MACE-MPA-0 (machine-learned potential) gives NbNiCu2 (P4mm) (remark: doubtful: it relaxed to a cell whose proportions differ from the given one's by over 8%) a unit-cell volume of 53.49 Å³ and a number of formula units Z of 1.

SCAN gives diamond (carbon) a conventional cell volume (8 atoms) of 44.82 Å³.

GGA-PBE gives hexagonal Co4Mo3W (P-6m2, no. 187) a cell volume of 106.4 Å³ and a number of formula units Z of 1.

r2SCAN meta-GGA predicts that tetragonal TaTiGe (P4/nmm, no. 129) has a unit-cell volume of 96.80 Å³ and a number of atoms in the cell of 6.

r²SCAN+rVV10 gives CsMnP (P4/nmm) a volume of the conventional unit cell of 157.9 Å³ and a number of atoms in the cell of 6.

GGA-PBEsol gives NiFe2Co (I4/mmm) a cell volume (Z = 2) of 86.24 Å³ and a volume per atom of 10.78 Å³.

GGA-PBE gives Si3C2Ge (P63mc) a cell volume (12 atoms) of 161.8 Å³ and a volume per atom of 13.48 Å³.

rev-vdW-DF2 gives monoclinic HfVTiTaS8 (P2/m, no. 10) a unit cell volume of 232.7 Å³, a number of formula units Z of 1 and a volume per atom of 19.39 Å³.